- monoclinic MgGe2Br6 (C2/m): r2SCAN+rVV10 mean Bader basin volume (Mg) 6.0 Å³, mean Bader basin volume (Ge) 17.5 Å³, mean Bader basin volume (Br) 35.7 Å³
- tetragonal ordered CaNi2Ge1.5Si0.5 (P-4m2): r2SCAN mean Bader basin volume (Ca) 12.8 Å³, mean Bader basin volume (Ni) 15.1 Å³, mean Bader basin volume (Ge) 18.5 Å³, mean Bader basin volume (Si) 16.2 Å³